Simulation summary

Formula, Space group, Case, Functional, Remark, Result
monoclinic Ag2 F6 Mg1 Sr1, P21/c, electrons in the conduction band, HSE06 + spin-orbit coupling, -, Seebeck coefficient at 900 K (doping 1e+18 per cm³) -552 μV/K; Seebeck coefficient at 900 K (doping 1e+19 per cm³) -355 μV/K; Seebeck coefficient at 900 K (doping 1e+20 per cm³) -170 μV/K
tetragonal Ag1 F4 La1, P4/mmm, holes, r2SCAN + spin-orbit coupling, "The holes are so heavy that they may hop rather than move in bands, which the calculation assumes", Seebeck coefficient at 900 K (doping 1e+18 per cm³) 883 μV/K; Seebeck coefficient at 900 K (doping 1e+19 per cm³) 685 μV/K; Seebeck coefficient at 900 K (doping 1e+20 per cm³) 486 μV/K; Seebeck coefficient at 900 K (doping 1e+21 per cm³) 287 μV/K
rhombohedral Bi1 La1 O6 Sr2, R-3, holes, HSE06 + spin-orbit coupling, -, Seebeck coefficient at 900 K (doping 1e+18 per cm³) 842 μV/K; Seebeck coefficient at 900 K (doping 1e+19 per cm³) 644 μV/K; Seebeck coefficient at 900 K (doping 1e+21 per cm³) 250 μV/K
orthorhombic Bi1 N1 O4, Aem2, holes, r2SCAN + spin-orbit coupling, "The holes are so heavy that they may hop rather than move in bands, which the calculation assumes", Seebeck coefficient at 900 K (doping 1e+18 per cm³) 861 μV/K; Seebeck coefficient at 900 K (doping 1e+19 per cm³) 663 μV/K; Seebeck coefficient at 900 K (doping 1e+20 per cm³) 464 μV/K; Seebeck coefficient at 900 K (doping 1e+21 per cm³) 264 μV/K
tetragonal Ge1 Mg2 P4 Sn1, I-4, holes, r2SCAN + spin-orbit coupling, -, Seebeck coefficient at 900 K (doping 1e+18 per cm³) 729 μV/K; Seebeck coefficient at 900 K (doping 1e+19 per cm³) 531 μV/K; Seebeck coefficient at 900 K (doping 1e+20 per cm³) 336 μV/K; Seebeck coefficient at 900 K (doping 1e+21 per cm³) 160 μV/K
cubic Ba2 Hf1 S6 Zr1, Fm-3m, holes, r2SCAN + spin-orbit coupling, "The undoped crystal's own electrons and holes change the coefficient by 10 μV/K or more up to 10¹⁹ per cm³ at 900 K, and the second set's often at heavier doping and lower temperature too. Those values, of which some even have their sign reversed, hang on the gap, and on giving electrons and holes the same relaxation time. r2SCAN usually makes a gap too narrow. HSE06 gives these bands a gap of 1.25 eV", Seebeck coefficient at 900 K (doping 1e+18 per cm³) -55 μV/K; Seebeck coefficient at 900 K (doping 1e+19 per cm³) 512 μV/K; Seebeck coefficient at 900 K (doping 1e+20 per cm³) 368 μV/K; Seebeck coefficient at 900 K (doping 1e+21 per cm³) 176 μV/K
monoclinic ZnH2C4O4, C2/c, electrons in the conduction band, HSE06 + spin-orbit coupling, -, Seebeck coefficient at 900 K (doping 1e+18 per cm³) -793 μV/K; Seebeck coefficient at 900 K (doping 1e+19 per cm³) -595 μV/K; Seebeck coefficient at 900 K (doping 1e+20 per cm³) -396 μV/K; Seebeck coefficient at 900 K (doping 1e+21 per cm³) -197 μV/K
B2 TiOs, Pm-3m, electrons, r2SCAN + spin-orbit coupling, "The undoped crystal's own electrons and holes change the coefficient by 10 μV/K or more up to 10²¹ per cm³ at 300 K, up to 10²¹ at 600 K and up to 10²¹ at 900 K, and the second set's often at heavier doping and lower temperature too. Those values, of which some even have their sign reversed, hang on the overlap, and on giving electrons and holes the same relaxation time. HSE06 gives these bands no gap", Seebeck coefficient at 900 K (doping 1e+18 per cm³) 9 μV/K; Seebeck coefficient at 900 K (doping 1e+19 per cm³) 9 μV/K; Seebeck coefficient at 900 K (doping 1e+20 per cm³) 9 μV/K; Seebeck coefficient at 900 K (doping 1e+21 per cm³) 6 μV/K
Ca3LaRhO6, R-3c, holes, r2SCAN + spin-orbit coupling, -, Seebeck coefficient at 900 K (doping 1e+18 per cm³) 806 μV/K; Seebeck coefficient at 900 K (doping 1e+19 per cm³) 608 μV/K; Seebeck coefficient at 900 K (doping 1e+20 per cm³) 409 μV/K; Seebeck coefficient at 900 K (doping 1e+21 per cm³) 210 μV/K
trigonal Ca1 F6 Ga1 Li1, P-31c, holes, r2SCAN + spin-orbit coupling, "The holes are so heavy that they may hop rather than move in bands, which the calculation assumes", Seebeck coefficient at 900 K (doping 1e+18 per cm³) 987 μV/K; Seebeck coefficient at 900 K (doping 1e+19 per cm³) 788 μV/K; Seebeck coefficient at 900 K (doping 1e+20 per cm³) 590 μV/K; Seebeck coefficient at 900 K (doping 1e+21 per cm³) 392 μV/K
tetragonal Ba1 S3, P-421m, electrons in the conduction band, r2SCAN + spin-orbit coupling, -, Seebeck coefficient at 900 K (doping 1e+18 per cm³) -687 μV/K; Seebeck coefficient at 900 K (doping 1e+19 per cm³) -490 μV/K; Seebeck coefficient at 900 K (doping 1e+20 per cm³) -297 μV/K; Seebeck coefficient at 900 K (doping 1e+21 per cm³) -134 μV/K
monoclinic Ca1 Sc2 Se4, P2/m, holes, r2SCAN + spin-orbit coupling, "The undoped crystal's own electrons and holes change the coefficient by 10 μV/K or more up to 10¹⁸ per cm³ at 900 K, and the second set's often at heavier doping and lower temperature too. Those values hang on the gap, and on giving electrons and holes the same relaxation time. r2SCAN usually makes a gap too narrow. HSE06 gives these bands a gap of 1.42 eV", Seebeck coefficient at 900 K (doping 1e+18 per cm³) 502 μV/K; Seebeck coefficient at 900 K (doping 1e+19 per cm³) 406 μV/K; Seebeck coefficient at 900 K (doping 1e+20 per cm³) 227 μV/K; Seebeck coefficient at 900 K (doping 1e+21 per cm³) 98 μV/K